First-principles data

CrSiAsO (space group Pmc21), evaluated at temperature T = 600 K
functional: r²SCAN
cubic force at classical thermal amplitudes (% of harmonic): 26
four-phonon scattering as a percentage of all scattering of heat-carrying phonons: 14
tunnelling contribution as a percentage of thermal conductivity: 28

RbAsO2 (space group Pbcm), at 300 K
functional: r²SCAN
cubic force at classical thermal amplitudes (% of harmonic): 18
four-phonon scattering as a percentage of all scattering of heat-carrying phonons: 21
tunnelling contribution as a percentage of thermal conductivity: 9

rock-salt NaF (space group Fm-3m), at 300 K
functional: r²SCAN
cubic force at classical thermal amplitudes (% of harmonic): 25
four-phonon scattering as a percentage of all scattering of heat-carrying phonons: 33
tunnelling contribution as a percentage of thermal conductivity: 1

In2MoO6 (space group P42/mnm), evaluated at temperature T = 600 K
functional: r²SCAN
cubic force at classical thermal amplitudes (% of harmonic): 22
four-phonon scattering as a percentage of all scattering of heat-carrying phonons: 14
tunnelling contribution as a percentage of thermal conductivity: 22

LaCuSe2 (space group P21/c), evaluated at temperature T = 300 K
functional: r2SCAN+rVV10
cubic force at classical thermal amplitudes (% of harmonic): 23
four-phonon scattering as a percentage of all scattering of heat-carrying phonons: 19
tunnelling contribution as a percentage of thermal conductivity: 31

spinel Y2MgS4 (space group Fd-3m), evaluated at temperature T = 300 K
functional: r²SCAN
cubic force at classical thermal amplitudes (% of harmonic): 19
four-phonon scattering as a percentage of all scattering of heat-carrying phonons: 7
tunnelling contribution as a percentage of thermal conductivity: 3

Fe2O2(TeO3) (space group P21/c), evaluated at temperature T = 600 K
functional: r2SCAN+U
cubic force at classical thermal amplitudes (% of harmonic): 22
four-phonon scattering as a percentage of all scattering of heat-carrying phonons: 7
tunnelling contribution as a percentage of thermal conductivity: 29

BaVOF4 (space group Fdd2), evaluated at temperature T = 300 K
functional: r2SCAN+U
cubic force at classical thermal amplitudes (% of harmonic): 17
four-phonon scattering as a percentage of all scattering of heat-carrying phonons: 21
tunnelling contribution as a percentage of thermal conductivity: 41

BaSrCu2O4 (space group Amm2), at 600 K
functional: r²SCAN
cubic force at classical thermal amplitudes (% of harmonic): 27
four-phonon scattering as a percentage of all scattering of heat-carrying phonons: 19
tunnelling contribution as a percentage of thermal conductivity: 20

SrCa2P2 (space group P-3m1), at 300 K
functional: r2SCAN+rVV10
cubic force at classical thermal amplitudes (% of harmonic): 18
four-phonon scattering as a percentage of all scattering of heat-carrying phonons: 6
tunnelling contribution as a percentage of thermal conductivity: 3

YAgTeSe (space group Cmm2), evaluated at temperature T = 300 K
functional: r2SCAN+rVV10
cubic force at classical thermal amplitudes (% of harmonic): 24
four-phonon scattering as a percentage of all scattering of heat-carrying phonons: 18
tunnelling contribution as a percentage of thermal conductivity: 22

KNiPS4 (space group P42/mnm), evaluated at temperature T = 300 K
functional: r2SCAN+rVV10
cubic force at classical thermal amplitudes (% of harmonic): 17
four-phonon scattering as a percentage of all scattering of heat-carrying phonons: 18
tunnelling contribution as a percentage of thermal conductivity: 26

Co(VO)2(PO4)2 (space group P21/c), evaluated at temperature T = 600 K
functional: r2SCAN+U
cubic force at classical thermal amplitudes (% of harmonic): 19
four-phonon scattering as a percentage of all scattering of heat-carrying phonons: 21
tunnelling contribution as a percentage of thermal conductivity: 32

BaY2Te4 (space group Pnma), evaluated at temperature T = 600 K
functional: r2SCAN+rVV10
cubic force at classical thermal amplitudes (% of harmonic): 28
four-phonon scattering as a percentage of all scattering of heat-carrying phonons: 14
tunnelling contribution as a percentage of thermal conductivity: 22

Ni3B (space group Pnma), at 300 K
functional: r²SCAN
cubic force at classical thermal amplitudes (% of harmonic): 17
four-phonon scattering as a percentage of all scattering of heat-carrying phonons: 7
tunnelling contribution as a percentage of thermal conductivity: 6

α-Zr5Si4, evaluated at temperature T = 600 K
functional: r²SCAN
cubic force at classical thermal amplitudes (% of harmonic): 18
four-phonon scattering as a percentage of all scattering of heat-carrying phonons: 6
tunnelling contribution as a percentage of thermal conductivity: 7